Q: What does DFT-r2SCAN give for Ni₃MnSr₂As₄ (space group P-4m2)?
A: The total magnetic moment per atom is 0.39 μ_B/atom.

Task: estimate the DFT-r2SCAN result for farringtonite magnesium phosphate (space group P2₁/c).
Answer: total magnetic moment per atom 0.00 μ_B/atom

Q: What does r2SCAN+U+rVV10 give for MoCu₂KCl₈ (space group P-1)?
A: The total magnetic moment per atom is 0.08 μ_B/atom.

Task: estimate the DFT-r2SCAN result for GdSr₂O₄ (space group Pbam).
Answer: total magnetic moment per atom 0.86 μ_B/atom

Task: estimate the r2SCAN+U result for SnCu₂F₈ (space group C2/m).
Answer: total magnetic moment per atom 0.00 μ_B/atom

Task: estimate the DFT-HSE06 result for Cr₂Ti₂HfN₅ (space group R3m) (ordering with R3m symmetry, 10% of pairs unlike) (remark: not the ground state).
Answer: total magnetic moment per atom 0.46 μ_B/atom

Task: estimate the v2-sregTM result for Pt₂CoMo (space group P4/mmm).
Answer: total magnetic moment per atom 0.55 μ_B/atom

Q: What does r2SCAN+U give for Co₂NaTeO₆ (space group R3)?
A: The total magnetic moment per atom is 0.30 μ_B/atom.

Q: What does DFT-r2SCAN give for Zn₂SrO₃ (space group Immm)?
A: The total magnetic moment per atom is 0.00 μ_B/atom.

Q: What does DFT-PBEsol give for Al₄Co₅Ti₃ (space group Pmm2) (+3% biaxial strain parallel to (010))?
A: The total magnetic moment per atom is 0.04 μ_B/atom.

Q: What does DFT-r2SCAN give for PtRu₂U (space group P4/mmm)?
A: The total magnetic moment per atom is 0.00 μ_B/atom.

Task: estimate the r2SCAN+U result for Sr6Co5O15 (space group C2).
Answer: total magnetic moment per atom 0.04 μ_B/atom

Q: What does DFT-r2SCAN give for Pa₂YS₃ (space group I4/mmm)?
A: The total magnetic moment per atom is 0.10 μ_B/atom.

Q: What does r2SCAN+rVV10 give for MoTa₂S₆ (space group Cm)?
A: The total magnetic moment per atom is 0.00 μ_B/atom.

Q: What does r2SCAN+U give for RuMnSr₄O₈ (space group P4/mmm)?
A: The total magnetic moment per atom is 0.00 μ_B/atom.

Task: estimate the DFT-r2SCAN result for FeV₁₀ (space group C2/m).
Answer: total magnetic moment per atom 0.14 μ_B/atom

Task: estimate the r2SCAN+rVV10 result for Au₂SrGe₂ (space group I4/mmm).
Answer: total magnetic moment per atom 0.00 μ_B/atom

Task: estimate the r2SCAN+U result for LiMnH₂P₂O₈ (space group P2₁2₁2).
Answer: total magnetic moment per atom 0.29 μ_B/atom

Task: estimate the DFT-r2SCAN result for Fe₃VSi₂ (space group P-3m1).
Answer: total magnetic moment per atom 0.00 μ_B/atom

Q: What does r2SCAN+U give for MnWO4 (space group C2/c)?
A: The total magnetic moment per atom is 0.00 μ_B/atom.

Q: What does DFT-HSE06 give for RbMoTeO6 (space group P-31m)?
A: The total magnetic moment per atom is 0.06 μ_B/atom.

Task: estimate the DFT-r2SCAN result for YAgO2 (space group R-3m).
Answer: total magnetic moment per atom 0.00 μ_B/atom

Task: estimate the DFT-HSE06 result for ZrGd₂O₅ (space group Cmcm).
Answer: total magnetic moment per atom 0.00 μ_B/atom

Q: What does r2SCAN+rVV10 give for Bi₂PoTeSe (space group R-3m)?
A: The total magnetic moment per atom is 0.00 μ_B/atom.

Task: estimate the DFT-r2SCAN result for Ga₅Cu₃V₁₂N₄ (space group R3).
Answer: total magnetic moment per atom 0.00 μ_B/atom

Task: estimate the DFT-r2SCAN result for Sc37Si30S7 (space group Immm).
Answer: total magnetic moment per atom 0.00 μ_B/atom

Task: estimate the DFT-r2SCAN result for BiRu2O6 (space group P-31m).
Answer: total magnetic moment per atom 0.00 μ_B/atom

Q: What does r2SCAN+SOC give for MnRh2Al4 (space group P4/mmm)?
A: The total magnetic moment per atom is 0.00 μ_B/atom.

Task: estimate the HSEsol result for Mg₃Ge₉B₃₆C (space group R3m).
Answer: total magnetic moment per atom 0.00 μ_B/atom

Q: What does DFT-HSE06 give for CuPt₃Co₃ (space group Cm) (+6.75% shear deformation between [001] and [010]) (remark: doubtful: the run may have ended in a false, metastable or unconverged electronic or spin state)?
A: The total magnetic moment per atom is 0.99 μ_B/atom.

Task: estimate the DFT-r2SCAN result for Nb₃CoSe₆ (space group P6₃22).
Answer: total magnetic moment per atom 0.00 μ_B/atom

Q: What does DFT-r2SCAN give for PtNi₃ (space group I4/mmm)?
A: The total magnetic moment per atom is 0.70 μ_B/atom.
In experiments on Ni0.75Pt0.25 (alloy), the saturation moment per atom is 0.44 μB.